Computed values

crystal & space group & system & method & remark & result \\
\hline
CaSi2 on H-terminated diamond(110) & - & - & r2SCAN & - & interface energy 0.23 J m⁻² \\
GaAl$_{2}$Te$_{3}$ & C2/m & at 300 K & r2SCAN+rVV10 & - & κ$_{lat}$ (a axis) 1.9 W/m·K; κ$_{ph}$ ∥ b 12 W/m·K; phonon thermal conductivity parallel to c 2.6 W/m·K \\
Cd$_{2}$HgMg$_{2}$S$_{5}$ & R3m & - & HISS & - & computed min. direct gap 2.368 eV; directional harmonic mean hole mass ⟨1/m$_{h}$*⟩⁻¹ 0.493 m₀ \\
EuPt$_{5}$ & P6/mmm & - & PBEsol & - & net magnetic moment μ 1.09 μ_B/atom \\
SnTaF$_{7}$ & P2$_{1}$/m & hole-type charge carriers & HSE06 + SOC & - & highest power factor normalised by the relaxation time at 300 K 16 ×10¹⁰ W/(m K² s); highest power factor normalised by the relaxation time at 600 K 23 ×10¹⁰ W/(m K² s); highest power factor normalised by the relaxation time at 900 K 25 ×10¹⁰ W/(m K² s) \\
LaPt$_{2}$Al$_{3}$ & C2/m & - & r2SCAN & - & mean Bader basin volume V$_{Bader}$ of La 21.3 Å^3; mean Bader basin volume V$_{Bader}$ of Pt 33.5 Å^3; mean Bader basin volume V$_{Bader}$ of Al 8.4 Å^3 \\
Cs$_{5}$BiMo$_{4}$O$_{16}$ & C2/c & - & r2SCAN shifted to the HSE06 gap & - & refractive index along the b axis at 589 nm 1.91; n(589 nm) nearly ⊥ bc 1.92; refractive index (589 nm, 4° from c) 1.93 \\
NbO & Pm$\bar{3}$m & at 10 GPa & AM05 & - & DOS near E$_{F}$ (about ±0.2 eV) 0.371 states/eV per atom \\
V$_{5}$Ge & Cmmm & (110) face, terminated by a half-occupied layer of Ge, with V beneath & r2SCAN & - & site-projected magnetic moment of the outermost V atoms 1.38 μB \\
La$_{2}$U$_{2}$O$_{7}$ & Fd$\bar{3}$m & - & r2SCAN+U & - & ΔE$_{hull}$ 10 meV per atom; D$_{calc}$ 8.15 g/cm³ \\
AgCl$_{2}$ & C2/m & - & HSE06 & - & computed band gap 1.44 eV \\
EuIBr & Pnma & - & r2SCAN+rVV10 & - & depth of the opposite-spin VBM below the overall VBM 2.43 eV; opposite-spin conduction band edge above the CBM 0.44 eV \\
Ag$_{2}$MoI$_{4}$O$_{14}$ & C2/c & - & r2SCAN & - & valence-band separation E$_{v1}$ − E$_{v2}$ 0.00 eV \\
Ga$_{2}$AlAs$_{3}$ & F222 & - & PET-OMat-S (machine-learned potential) & - & minimum optical phonon frequency ω$_{min}$ at the Γ point (imaginary modes negative) -36.85 cm^-1 \\
Ag(111) bonded to YF$_{3}$(111) (β-YF3 type) & - & - & r2SCAN+rVV10 with HSE06 band edges & - & electron injection barrier 4.14 eV \\
Sr3AsClBr2 & P4/mmm & - & LDA & doubtful: it includes the strain energy of another functional's geometry & formation enthalpy -2.09 eV per atom \\
InGa$_{5}$ScN$_{7}$ & R3m & - & PBEsol & without LO-TO splitting & highest optical phonon frequency at Γ 711 cm^-1 \\
jadeite (NaAlSi$_{2}$O$_{6}$) & - & (110) face, O-terminated, with AlO beneath, from the bulk band edges & HSE06 & - & surface ionization potential (IP) 8.72 eV \\
Cu$_{3}$Au(111) bonded to LiTaO$_{3}$(10$\bar{1}$0) (lithium niobate type) & - & - & r2SCAN+rVV10 & - & metal–substrate distance 1.94 Å \\
triclinic RuCl2F5 & P-1, No. 2 & - & HSE06 & - & computed band gap in one spin channel 0.73 eV \\
Ca$_{2}$AlCrO$_{5}$ & Ima2 & at 600 K & r2SCAN+U & - & phonon frequency below which 50% of the heat is carried 88 cm^-1; phonon frequency below which 90% of the heat is carried 462 cm^-1 \\
Pt$_{2}$MnSi & Cmcm & (112) face & r2SCAN & - & surface energy per unit area 1.49 J m⁻² \\
Cs$_{2}$PtHgBr$_{6}$ & I4/mmm & (100) face, 11.7 Å film & PET-OMat-S (machine-learned potential) & - & surface energy per unit area 0.08 J m⁻² \\
Cd2ZnO3 & Imm2 & at 300 K & r2SCAN & - & intragrain lattice thermal conductivity along a for a grain size of 100 nm 8.8 W/m·K; lattice thermal conductivity along the b axis within a single 100 nm grain 5.7 W/m·K; κ$_{L}$ along c in a single 100 nm grain 6.3 W/m·K \\
Sn$_{4}$GeTe$_{5}$ & I4/mmm & - & PET-OMAD-S (machine-learned potential) & - & Hill-averaged shear modulus G$_{H}$ 22.21 GPa; VRH-averaged elastic modulus E 56.33 GPa; elastic stiffness coefficient c$_{11}$ 70.97 GPa; elastic stiffness coefficient c$_{12}$ 51.42 GPa; elastic stiffness coefficient c$_{13}$ -0.51 GPa; elastic stiffness coefficient c$_{33}$ 121.9 GPa \\
CdMn$_{2}$Cl$_{6}$ & P$\bar{3}$1m & - & HSE06 & - & computed band gap 4.63 eV \\
Ba$_{2}$BiUS$_{6}$ & C2/m & - & r2SCAN+rVV10 shifted to the HSE06 gap & - & computed absorption onset relative to the band gap 0.39 eV; photon energy at which the direct absorption coefficient reaches 10 μm⁻¹ 2.78 eV; direct contribution to the absorption coefficient at 589 nm 0.00 per μm; theoretical maximum power conversion efficiency of a 0.5 μm thick solar cell from direct absorption 9.8 % \\
Cd$_{4}$Se$_{2}$STe & Cmmm & - & LDA & - & formation enthalpy -0.42 eV per atom \\
hexagonal Hf4CuSnC2 & P-6m2, No. 187 & Mössbauer hyperfine parameters of 119Sn & r2SCAN & - & isomer shift at Sn nuclei (CaSnO$_{3}$ or SnO$_{2}$ standard) 2.00 mm/s; Sn quadrupole splitting 2.34 mm/s; V$_{zz}$ at the Sn nucleus -28.2 ×10²¹ V/m²; electric field gradient asymmetry η at the tin nucleus 0.00 \\
BaMnBr5 & C2/c & - & r2SCAN+U+rVV10 shifted to the HSE06 gap & - & computed absorption onset relative to the band gap 0.15 eV; photon energy at which the direct absorption coefficient reaches 10 μm⁻¹ 1.76 eV; theoretical maximum power conversion efficiency of a 0.5 μm thick solar cell from direct absorption 27.9 % \\
In7Al & Fm-3m & - & LAK & - & average volume per atom 27.0 Å^3/atom \\
CuNbO$_{3}$ & P$\bar{1}$ & - & r2SCAN & - & effective hole mass 16° away from the [01$\bar{1}$] direction 0.97 m₀; effective hole mass 14° away from the [011] direction 3.8 m₀; hole eff. mass (15° from bc-plane normal) 7.4 m₀ \\